First-principles data

Within DFT-PBEsol, TiSe in #187 is found to have a volume of the conventional unit cell of 33.04 Å³ and a number of atoms in the cell of 2.
Within DFT-PBEsol, Fe5Pt5Pd2 in #12 is found to have a volume of the conventional unit cell of 329.4 Å³ and a number of formula units Z of 2.
Within PET-MAD-S 1.6 (machine-learned potential), Sc2Zn2Sn in P4/mbm is found to have a volume of the conventional unit cell (10 atoms) of 195.6 Å³.
CdPbSeTe in #156 was studied in HSE06+D3(BJ), where its volume of the conventional unit cell (Z = 2) equals 258.5 Å³.
MgZnSi2As4 in I-4 was studied in rev-vdW-DF2, where its volume of the conventional unit cell equals 366.7 Å³, its number of formula units Z equals 2 and its volume per atom equals 22.92 Å³.
Within PET-OMat-S (machine-learned potential), Ta3W2Nb in P4/mmm is found to have a volume of the conventional unit cell (6 atoms) of 104.8 Å³ and a volume per atom of 17.47 Å³.
Ni2Ag3 in R-3m was studied in DFT (r2SCAN), where its volume of the conventional unit cell (hexagonal axes, Z = 3) equals 218.6 Å³.
Within DFT (r2SCAN), ZrPd2Cu in #59 is found to have a volume of the conventional unit cell of 124.3 Å³ and a number of atoms in the cell of 8.
CsLiZrF6 in #149 was studied in PET-MAD-S 1.6 (machine-learned potential), where its volume of the conventional unit cell equals 166.5 Å³ and its number of formula units Z equals 1.
Within DFT (r2SCAN), NiCo2Se4 in #227 is found to have a volume of the conventional unit cell of 947.7 Å³ and a number of formula units Z of 8.
Within DFT (r2SCAN), Sr3GaO2 in #63 is found to have a volume of the conventional unit cell (24 atoms) of 507.1 Å³.
InCl in #63 was studied in rev-vdW-DF2, where its volume of the conventional unit cell (Z = 4) equals 233.8 Å³.